Simulation summary

According to r²SCAN, CrNi$_{4}$ (I4/m) has a C$_{16}$ of -39.3 GPa.

At the r²SCAN level, Ag$_{2}$Se$_{2}$O$_{7}$ (P-1) shows a C$_{11}$ of 67.9 GPa, a C$_{12}$ of 33.4 GPa, a C$_{13}$ of 30.3 GPa, a C$_{22}$ of 53.7 GPa, a C$_{23}$ of 28.0 GPa and a C$_{33}$ of 58.0 GPa.

At the r²SCAN level, LaSc2Ga4 (Immm) shows a C$_{11}$ of 156 GPa, a C$_{12}$ of 44.0 GPa, a C$_{13}$ of 38.4 GPa, a C$_{22}$ of 117 GPa, a C$_{23}$ of 45.9 GPa and a C$_{33}$ of 171 GPa.

According to r²SCAN+rVV10, TeO$_{2}$ (C2/c) has a C$_{44}$ of 16.4 GPa, a C$_{55}$ of 37.4 GPa, a C$_{66}$ of 18.4 GPa, a C$_{15}$ of 8.1 GPa, a C$_{25}$ of -5.7 GPa and a C$_{35}$ of -13.2 GPa.

According to r²SCAN+rVV10, C$_{22}$H$_{28}$Cd$_{3}$N$_{2}$O$_{14}$P$_{2}$ (P-1) has a C$_{11}$ of 65.1 GPa, a C$_{12}$ of 38.7 GPa, a C$_{13}$ of 27.0 GPa, a C$_{22}$ of 53.3 GPa, a C$_{23}$ of 19.7 GPa and a C$_{33}$ of 38.1 GPa.

According to r²SCAN+rVV10, HfVSe$_{4}$ (C2/m) has a C$_{44}$ of 34.3 GPa, a C$_{55}$ of 24.2 GPa, a C$_{66}$ of 13.9 GPa, a C$_{15}$ of -10.2 GPa, a C$_{25}$ of -1.8 GPa and a C$_{35}$ of -22.9 GPa.

According to r²SCAN, Nd$_{4}$Ge$_{3}$S$_{12}$ (R3c) has a C$_{11}$ of 72.3 GPa, a C$_{12}$ of 53.8 GPa, a C$_{13}$ of 37.8 GPa, a C$_{33}$ of 101 GPa, a C$_{44}$ of 21.8 GPa and a C$_{14}$ of 6.6 GPa.

According to r²SCAN, Y$_{10}$Si$_{17}$ (Imm2) has a C$_{11}$ of 163 GPa, a C$_{12}$ of 65.9 GPa, a C$_{13}$ of 64.9 GPa, a C$_{22}$ of 164 GPa, a C$_{23}$ of 26.2 GPa and a C$_{33}$ of 168 GPa.